Compound; Space group; Method; Remark; Result
Li2Y2Co15; R-3m; DFT-r2SCAN; -; total spin moment 24.63 μB/formula unit
Ni3In; Pm-3m; DFT-r2SCAN; -; magnetic moment 0.90 μB per formula unit
NaCl-type strontium sulfide; -; HSE06+D3; -; net magnetic moment 0.00 μB per formula unit
Pt8Si3; I4/mcm; DFT-r2SCAN; -; magnetic moment 0.00 μB per formula unit
Y2Fe7; R-3m; DFT-r2SCAN; -; net magnetic moment 15.82 μB/formula unit
PbMnF6; Fm-3m; DFT-r2SCAN; -; magnetic moment 0.00 μB/formula unit
Sc4P3S; I4/mmm; DFT-r2SCAN; -; net magnetic moment per f.u. 0.00 Bohr magnetons
Al6MoWCo4; I4/mmm; vdW-DF-C09; -; total magnetic moment 0.14 μB per formula unit
Mg3SeS2; P-3m1; DFT-r2SCAN; -; magnetic moment 0.00 μB/formula unit
Cs2YAlF6; R3m; DFT-r2SCAN; -; net magnetic moment per f.u. 0.00 Bohr magnetons
BiO(AsO4); C2/c; r2SCAN+rVV10; -; magnetic moment per formula unit 0.00 μB
Cs2SnGeBr6; R3; r2SCAN+rVV10; -; total magnetic moment 0.00 μB per formula unit
RhNiCu; P3m1; DFT-HSE06; -; net magnetic moment 1.43 μB per formula unit
Sn3Ge2; C2; DFT-r2SCAN; -; total magnetic moment 0.00 μB per formula unit
MnCo8Pt2Pd; Amm2; DFT-r2SCAN; another spin order may be lower; net magnetic moment 20.38 μB/formula unit
cesium tetrabromomanganate(II) (Cs2MnBr4); I4/mmm; DFT-PBEsol; not the ground state; magnetic moment per formula unit 5.00 μB
Si3B18As8S; P321; r2SCAN+rVV10; -; total spin moment 0.00 μB per formula unit
Ti3MoAl2; P4/mmm; DFT-r2SCAN; -; magnetic moment 0.00 μB/formula unit
LiNd2RuO6; P2_1/c; r2SCAN+rVV10; 4f moments left out; total spin moment 0.00 μB per formula unit
spinel cobalt chromite; Fd-3m; BLYP; -; magnetic moment 3.00 μB/formula unit
Na2Zn11S12; P-3m1; r2SCAN+rVV10; -; magnetic moment 0.00 μB per formula unit
manganese aluminum boride MAB phase; -; DFT-PBE; other calculations of this phase find no net moment; net magnetic moment 0.77 μB/formula unit
AgPd2Se3; P-3m1; r2SCAN+rVV10; -; total spin moment per formula unit 0.00 μB
CaYO2; P4/nmm; DFT-r2SCAN; -; net magnetic moment 0.00 μB per formula unit
Cu3WAsSe3; Pma2; DFT-r2SCAN; -; total spin moment 0.00 μB/formula unit
ScPdAu2; P4/mmm; DFT-PBEsol; -; total magnetic moment 0.00 μB per formula unit
Li6FeCl8 Suzuki phase; -; DFT-PBE; other calculations of this phase find no net moment; magnetic moment 4.00 μB per formula unit
RbC3F; R-3m; r2SCAN+rVV10; -; magnetic moment 0.00 μB per formula unit
LiNi3O6; C2/m; DFT-r2SCAN; the magnetic order is undecided; total spin moment 0.00 μB/formula unit
Cd2TeSe; Pna2_1; r2SCAN+rVV10; -; net magnetic moment 0.00 μB/formula unit
NaBe4As4; Cmmm; r2SCAN+rVV10; -; total spin moment 0.00 μB per formula unit
Rb2SeS2; Cmc21; r2SCAN+rVV10; -; total magnetic moment 0.00 μB per formula unit